Simulation summary

crystal; space group; functional; result
AlB2-type scandium diboride; -; DFT (LDA); "unit cell volume (Z = 1) 28.70 Å³; volume per atom 9.567 Å³"
galena (lead(II) sulfide); -; revPBE; "volume of the unit cell 221.6 Å³; number of formula units Z 4"
VO2 (vanadium dioxide); I4_1/amd; DFT-PBE; unit cell volume (12 atoms) 132.3 Å³
TbMnO3; Pnma; DFT-HSE06; "volume of the unit cell 227.8 Å³; number of atoms in the cell 20; volume per atom 11.39 Å³"
Al1 Ga1 Mg1 S3 Se1; Cc; DFT-HSE06; conventional cell volume (28 atoms) 645.5 Å³
ScAlB4; Pmmm; PET-OMAD-S (machine-learned potential); "cell volume (6 atoms) 54.40 Å³; volume per atom 9.067 Å³"
Ag2 Mg1 Se4 Si1; I-42m; HISS; "unit cell volume 402.1 Å³; number of formula units Z 2"
Y5Ru2; C2/c; DFT-r2SCAN; "cell volume 730.0 Å³; number of atoms in the cell 28"